DFT results

rhombohedral bismuth indate in R3c, n-type carriers by r2SCAN with spin–orbit coupling → Seebeck coefficient at 300 K (doping 1e+18 per cm³) -638 μV/K, Seebeck coefficient at 300 K (doping 1e+19 per cm³) -441 μV/K, Seebeck coefficient at 300 K (doping 1e+20 per cm³) -249 μV/K, Seebeck coefficient at 300 K (doping 1e+21 per cm³) -98 μV/K
orthorhombic Al1 Cu2 (001) in Cmcm by r2SCAN → work function 4.79 eV
trigonal Fe1 Ir1 Mg1 O6 in P-31c by r2SCAN+U → field gradient Vzz (O) 6.63 ×10²¹ V/m², field gradient's asymmetry (O) 0.18, quadrupole coupling size (O) 4.11 MHz, highest NQR line (O) 1.22 MHz
monoclinic nickel niobate in C2/m by r2SCAN+U → elastic constant (C46) 29.2 GPa
Sc7BCl12 in R3 by r2SCAN → electron mass (in the ab plane) 4.4 m_e, electron mass (along c) 3.5 m_e
trigonal C1 Ge1 Si2 in P3m1 by LDA → volume 14.7 Å³ per atom
Eu2OsH6 in Fm-3m by r2SCAN → field gradient Vzz (Eu) 0.00 ×10²¹ V/m², field gradient Vzz (Os) 0.00 ×10²¹ V/m², field gradient Vzz (H) 0.97 ×10²¹ V/m², field gradient's asymmetry (H) 0.00, quadrupole coupling size (H) 0.067 MHz, highest NQR line (H) 0.050 MHz
tetragonal Au2 Ca1 Sc2 in P4/mbm by r2SCAN → unscreened plasma energy of free electrons 2.86 eV, least unscreened plasma energy over polarisations 2.36 eV, lowest plasmon 5.59 eV, plasmonic quality −ε1/ε2 at 633 nm 0.64, sunlight absorbed by an opaque piece 41 %, daylight through a 10 nm film 41 %